CaCeBi2O6 in P2/m (element: O, temperature: 1200, vacancies: 2) was studied in PET-OMat corrected by r2SCAN, by classical dynamics, where its log₁₀ of the oxygen self-diffusion coefficient (or its upper limit) from molecular dynamics with a DFT-corrected interatomic potential at 1200 K with 2% of O sites vacant equals -5.33 cm²/s, its base-10 logarithm of the partial ionic conductivity of oxygen at 1200 K with 2% of O sites unoccupied (value or upper bound) equals 0.12 log₁₀ of S/cm and its Ea for O diffusion (2% O-site vacancies, DFT-corrected MLIP-MD) equals 0.57 eV.